Calculated properties

At the LDA level, InAsS (space group P21/m, No. 11) (under uniaxial strain of +2.4% in the [100] direction) shows a lowest q = 0 optical phonon frequency ν_opt (minus sign if imaginary) of 28.61 cm^-1.
At the SOGGA level, Mg2WAu3 (space group P4/mmm, No. 123) shows a lowest q = 0 optical phonon frequency ν_opt (minus sign if imaginary) of 53.72 cm^-1.
According to PBEsol, SrTiPt2In (space group I-4m2, No. 119) (using the SrTiPt2Al cell parameters) has a lowest q = 0 optical phonon frequency ν_opt (minus sign if imaginary) of 81.40 cm^-1.
According to PBEsol, K2CdSiTe4 (space group I-42m) has a lowest q = 0 optical phonon frequency ν_opt (minus sign if imaginary) of 40.00 cm^-1.
At the PBEsol level, Cs4Mg2Zn2As3P (space group Fmm2, No. 42) shows a lowest q = 0 optical phonon frequency ν_opt (minus sign if imaginary) of 54.97 cm^-1.
At the PBEsol level, CoRh2In (space group Fm-3m) shows a lowest q = 0 optical phonon frequency ν_opt (minus sign if imaginary) of 170.4 cm^-1.
At the PBEsol level, Ga2AlInAs3Sb (space group Cm, No. 8) (+1% (100) biaxial strain) shows a lowest q = 0 optical phonon frequency ν_opt (minus sign if imaginary) of 60.29 cm^-1.
At the PET-MAD-S 1.6 (machine-learned potential) level, TiNb2 (space group Cmcm) shows a lowest q = 0 optical phonon frequency ν_opt (minus sign if imaginary) of 60.86 cm^-1.